We ran r2SCAN + spin-orbit coupling on n-type conduction in Rb2PtC4N4 (Imma) and found that its highest power factor normalised by the relaxation time at room temperature with a Seebeck coefficient of magnitude no less than 100 microvolts per K is 7.3 ×10¹⁰ W/(m K² s). When electrons in Sn6SiO8 (F-43m) is calculated with HSE06 + spin-orbit coupling, the maximum power factor per unit relaxation time (PF/τ) at room temperature is 11 ×10¹⁰ W/(m K² s), the maximum power factor per unit relaxation time (PF/τ) at 600 K is 28 ×10¹⁰ W/(m K² s) and the maximum power factor per unit relaxation time (PF/τ) at 900 K is 41 ×10¹⁰ W/(m K² s). We ran HSE06 + spin-orbit coupling on p-type conduction in ordered AlSb0.5As0.5 (P-4m2) and found that its highest power factor normalised by the relaxation time at room temperature with a Seebeck coefficient of magnitude no less than 100 microvolts per K is 5.7 ×10¹⁰ W/(m K² s) and its highest power factor normalised by the relaxation time at 600 K with a Seebeck coefficient of magnitude no less than 100 microvolts per K is 23 ×10¹⁰ W/(m K² s). When n-type conduction in SnCa2O2S2 (C2/m) is calculated with r2SCAN + spin-orbit coupling, the maximum power factor per unit relaxation time (PF/τ) at room temperature is 13 ×10¹⁰ W/(m K² s), the maximum power factor per unit relaxation time (PF/τ) at 600 K is 26 ×10¹⁰ W/(m K² s) and the maximum power factor per unit relaxation time (PF/τ) at 900 K is 36 ×10¹⁰ W/(m K² s). When holes in SiP2Se6 (R3) is calculated with r2SCAN + spin-orbit coupling (remark: The undoped crystal's own electrons and holes change the coefficient by 10 μV/K or more up to 10¹⁸ per cm³ at 900 K, and the second set's often at heavier doping and lower temperature too. Those values hang on the gap, and on giving electrons and holes the same relaxation time. r2SCAN usually makes a gap too narrow. HSE06 gives these bands a gap of 1.72 eV), the maximum power factor per unit relaxation time (PF/τ) at room temperature is 25 ×10¹⁰ W/(m K² s), the maximum power factor per unit relaxation time (PF/τ) at 600 K is 35 ×10¹⁰ W/(m K² s) and the maximum power factor per unit relaxation time (PF/τ) at 900 K is 42 ×10¹⁰ W/(m K² s). When p-type conduction in Ag3SbS4 (Pmn2_1) is calculated with r2SCAN + spin-orbit coupling (remark: The undoped crystal's own electrons and holes change the coefficient by 10 μV/K or more up to 10¹⁸ per cm³ at 600 K and up to 10¹⁹ at 900 K, and the second set's often at heavier doping and lower temperature too. Those values, of which some even have their sign reversed, hang on the gap, and on giving electrons and holes the same relaxation time. r2SCAN usually makes a gap too narrow. HSE06 gives these bands a gap of 1.20 eV), the highest power factor normalised by the relaxation time at room temperature with a Seebeck coefficient of magnitude no less than 100 microvolts per K is 9.0 ×10¹⁰ W/(m K² s). When n-type conduction in GaCdPS (R3m) is calculated with r2SCAN + spin-orbit coupling, the maximum power factor per unit relaxation time (PF/τ) at room temperature is 1.4 ×10¹⁰ W/(m K² s), the maximum power factor per unit relaxation time (PF/τ) at 600 K is 9.6 ×10¹⁰ W/(m K² s) and the maximum power factor per unit relaxation time (PF/τ) at 900 K is 27 ×10¹⁰ W/(m K² s). When p-type conduction in Mg2SrN2 (P-3m1) is calculated with HSE06 + spin-orbit coupling, the maximum power factor per unit relaxation time (PF/τ) at room temperature is 27 ×10¹⁰ W/(m K² s), the maximum power factor per unit relaxation time (PF/τ) at 600 K is 74 ×10¹⁰ W/(m K² s) and the maximum power factor per unit relaxation time (PF/τ) at 900 K is 110 ×10¹⁰ W/(m K² s). We ran HSE06 + spin-orbit coupling on n-type conduction in half-Heusler PtYSb and found that its maximum power factor per unit relaxation time (PF/τ) at room temperature is 24 ×10¹⁰ W/(m K² s), its maximum power factor per unit relaxation time (PF/τ) at 600 K is 66 ×10¹⁰ W/(m K² s) and its maximum power factor per unit relaxation time (PF/τ) at 900 K is 120 ×10¹⁰ W/(m K² s). When n-type conduction in KRbS (Pnma) is calculated with r2SCAN + spin-orbit coupling, the maximum power factor per unit relaxation time (PF/τ) at 600 K is 6.5 ×10¹⁰ W/(m K² s) and the maximum power factor per unit relaxation time (PF/τ) at 900 K is 12 ×10¹⁰ W/(m K² s). We ran r2SCAN + spin-orbit coupling on p-type conduction in ordered Mg0.5Zn0.5Te (P3m1) and found that its highest power factor normalised by the relaxation time at room temperature with a Seebeck coefficient of magnitude no less than 100 microvolts per K is 5.7 ×10¹⁰ W/(m K² s). We ran r2SCAN + spin-orbit coupling on p-type conduction in ordered Sn0.875Ge0.125O2 (Immm) and found that its maximum power factor per unit relaxation time (PF/τ) at room temperature is 4.9 ×10¹⁰ W/(m K² s), its maximum power factor per unit relaxation time (PF/τ) at 600 K is 11 ×10¹⁰ W/(m K² s) and its maximum power factor per unit relaxation time (PF/τ) at 900 K is 15 ×10¹⁰ W/(m K² s). When p-type conduction in Ag3PTe4 (Pmn2_1) is calculated with r2SCAN + spin-orbit coupling (remark: The undoped crystal's own electrons and holes change the coefficient by 10 μV/K or more up to 10¹⁸ per cm³ at 300 K, up to 10¹⁹ at 600 K and up to 10²⁰ at 900 K, and the second set's often at heavier doping and lower temperature too. Those values hang on the gap, and on giving electrons and holes the same relaxation time. r2SCAN usually makes a gap too narrow. HSE06 gives these bands a gap of 0.52 eV), the highest power factor normalised by the relaxation time at 600 K with a Seebeck coefficient of magnitude no less than 100 microvolts per K is 14 ×10¹⁰ W/(m K² s). When p-type conduction in ilmenite-type VCuO3 (R-3) is calculated with r2SCAN + spin-orbit coupling (remark: The undoped crystal's own electrons and holes change the coefficient by 10 μV/K or more up to 10¹⁹ per cm³ at 600 K and up to 10²⁰ at 900 K, and the second set's often at heavier doping and lower temperature too. Those values, of which some even have their sign reversed, hang on the gap, and on giving electrons and holes the same relaxation time. r2SCAN usually makes a gap too narrow. HSE06 gives these bands a gap of 1.43 eV), the maximum power factor per unit relaxation time (PF/τ) at room temperature is 32 ×10¹⁰ W/(m K² s), the maximum power factor per unit relaxation time (PF/τ) at 600 K is 32 ×10¹⁰ W/(m K² s) and the maximum power factor per unit relaxation time (PF/τ) at 900 K is 28 ×10¹⁰ W/(m K² s). We ran r2SCAN + spin-orbit coupling on holes in CuGa3P2Se2 (P-4m2) (remark: The undoped crystal's own electrons and holes change the coefficient by 10 μV/K or more up to 10¹⁹ per cm³ at 900 K, and the second set's often at heavier doping and lower temperature too. Those values hang on the gap, and on giving electrons and holes the same relaxation time. r2SCAN usually makes a gap too narrow. HSE06 gives these bands a gap of 1.53 eV) and found that its highest power factor normalised by the relaxation time at room temperature with a Seebeck coefficient of magnitude no less than 100 microvolts per K is 15 ×10¹⁰ W/(m K² s). When n-type conduction in Nb2MgO4 (Pbcm) is calculated with HSE06 + spin-orbit coupling, the maximum power factor per unit relaxation time (PF/τ) at room temperature is 19 ×10¹⁰ W/(m K² s), the maximum power factor per unit relaxation time (PF/τ) at 600 K is 40 ×10¹⁰ W/(m K² s) and the maximum power factor per unit relaxation time (PF/τ) at 900 K is 55 ×10¹⁰ W/(m K² s). When holes in BaAu2(SO4)4 (C2/m) is calculated with r2SCAN + spin-orbit coupling (remark: The holes are so heavy that they may hop rather than move in bands, which the calculation assumes), the maximum power factor per unit relaxation time (PF/τ) at room temperature is 8.8 ×10¹⁰ W/(m K² s), the maximum power factor per unit relaxation time (PF/τ) at 600 K is 9.4 ×10¹⁰ W/(m K² s) and the maximum power factor per unit relaxation time (PF/τ) at 900 K is 9.4 ×10¹⁰ W/(m K² s). We ran r2SCAN + spin-orbit coupling on p-type conduction in Ag3LaSe3 (R-3) and found that its highest power factor normalised by the relaxation time at room temperature with a Seebeck coefficient of magnitude no less than 100 microvolts per K is 7.2 ×10¹⁰ W/(m K² s). When p-type conduction in MgSeO3 (Pnma) is calculated with r2SCAN + spin-orbit coupling, the maximum power factor per unit relaxation time (PF/τ) at room temperature is 12 ×10¹⁰ W/(m K² s), the maximum power factor per unit relaxation time (PF/τ) at 600 K is 25 ×10¹⁰ W/(m K² s) and the maximum power factor per unit relaxation time (PF/τ) at 900 K is 33 ×10¹⁰ W/(m K² s). When p-type conduction in Ni4Ti2ZrSb4 (I-42m) is calculated with r2SCAN + spin-orbit coupling (remark: The undoped crystal's own electrons and holes change the coefficient by 10 μV/K or more up to 10¹⁸ per cm³ at 600 K and up to 10¹⁹ at 900 K, and the second set's often at heavier doping and lower temperature too. Those values, of which some even have their sign reversed, hang on the gap, and on giving electrons and holes the same relaxation time. HSE06 gives these bands a gap of 0.92 eV), the maximum power factor per unit relaxation time (PF/τ) at room temperature is 31 ×10¹⁰ W/(m K² s), the maximum power factor per unit relaxation time (PF/τ) at 600 K is 52 ×10¹⁰ W/(m K² s) and the maximum power factor per unit relaxation time (PF/τ) at 900 K is 58 ×10¹⁰ W/(m K² s). We ran r2SCAN + spin-orbit coupling on holes in Rb2SnCl6 (Fm-3m) and found that its maximum power factor per unit relaxation time (PF/τ) at room temperature is 26 ×10¹⁰ W/(m K² s), its maximum power factor per unit relaxation time (PF/τ) at 600 K is 44 ×10¹⁰ W/(m K² s) and its maximum power factor per unit relaxation time (PF/τ) at 900 K is 52 ×10¹⁰ W/(m K² s). We ran r2SCAN + spin-orbit coupling on p-type conduction in SrGeV2O8 (C2/c) and found that its maximum power factor per unit relaxation time (PF/τ) at room temperature is 10 ×10¹⁰ W/(m K² s), its maximum power factor per unit relaxation time (PF/τ) at 600 K is 15 ×10¹⁰ W/(m K² s) and its maximum power factor per unit relaxation time (PF/τ) at 900 K is 16 ×10¹⁰ W/(m K² s). We ran r2SCAN + spin-orbit coupling on p-type conduction in InY3O6 (R-3) and found that its maximum power factor per unit relaxation time (PF/τ) at room temperature is 17 ×10¹⁰ W/(m K² s), its maximum power factor per unit relaxation time (PF/τ) at 600 K is 23 ×10¹⁰ W/(m K² s) and its maximum power factor per unit relaxation time (PF/τ) at 900 K is 24 ×10¹⁰ W/(m K² s). We ran r2SCAN + spin-orbit coupling on holes in MgCdS2 (Cm) and found that its highest power factor normalised by the relaxation time at room temperature with a Seebeck coefficient of magnitude no less than 100 microvolts per K is 15 ×10¹⁰ W/(m K² s). We ran HSE06 + spin-orbit coupling on holes in Zn2SiSe4 (I-42m) and found that its maximum power factor per unit relaxation time (PF/τ) at room temperature is 32 ×10¹⁰ W/(m K² s), its maximum power factor per unit relaxation time (PF/τ) at 600 K is 57 ×10¹⁰ W/(m K² s) and its maximum power factor per unit relaxation time (PF/τ) at 900 K is 62 ×10¹⁰ W/(m K² s). We ran r2SCAN + spin-orbit coupling on electrons in Ba3WO6 (R-3) and found that its maximum power factor per unit relaxation time (PF/τ) at room temperature is 11 ×10¹⁰ W/(m K² s), its maximum power factor per unit relaxation time (PF/τ) at 600 K is 17 ×10¹⁰ W/(m K² s) and its maximum power factor per unit relaxation time (PF/τ) at 900 K is 19 ×10¹⁰ W/(m K² s). We ran r2SCAN + spin-orbit coupling on n-type conduction in Ga2S3 (I4_1md) and found that its maximum power factor per unit relaxation time (PF/τ) at room temperature is 14 ×10¹⁰ W/(m K² s), its maximum power factor per unit relaxation time (PF/τ) at 600 K is 36 ×10¹⁰ W/(m K² s) and its maximum power factor per unit relaxation time (PF/τ) at 900 K is 54 ×10¹⁰ W/(m K² s). We ran r2SCAN + spin-orbit coupling on holes in Cu2Al2Te3S (C2) and found that its highest power factor normalised by the relaxation time at room temperature with a Seebeck coefficient of magnitude no less than 100 microvolts per K is 4.1 ×10¹⁰ W/(m K² s). When n-type conduction in ordered Cd0.5Zn0.5Te (Cm) is calculated with r2SCAN + spin-orbit coupling, the highest power factor normalised by the relaxation time at 900 K with a Seebeck coefficient of magnitude no less than 100 microvolts per K is 6.2 ×10¹⁰ W/(m K² s). We ran HSE06 + spin-orbit coupling on electrons in Sr2Mg(BO3)2 (C2/m) and found that its highest power factor normalised by the relaxation time at 600 K with a Seebeck coefficient of magnitude no less than 100 microvolts per K is 8.8 ×10¹⁰ W/(m K² s) and its highest power factor normalised by the relaxation time at 900 K with a Seebeck coefficient of magnitude no less than 100 microvolts per K is 22 ×10¹⁰ W/(m K² s). We ran HSE06 + spin-orbit coupling on holes in CdP4 (P21/c) and found that its maximum power factor per unit relaxation time (PF/τ) at room temperature is 12 ×10¹⁰ W/(m K² s), its maximum power factor per unit relaxation time (PF/τ) at 600 K is 33 ×10¹⁰ W/(m K² s) and its maximum power factor per unit relaxation time (PF/τ) at 900 K is 55 ×10¹⁰ W/(m K² s). We ran r2SCAN + spin-orbit coupling on p-type conduction in Al2Sr3P4 (C2/c) and found that its maximum power factor per unit relaxation time (PF/τ) at room temperature is 4.2 ×10¹⁰ W/(m K² s), its maximum power factor per unit relaxation time (PF/τ) at 600 K is 11 ×10¹⁰ W/(m K² s) and its maximum power factor per unit relaxation time (PF/τ) at 900 K is 16 ×10¹⁰ W/(m K² s).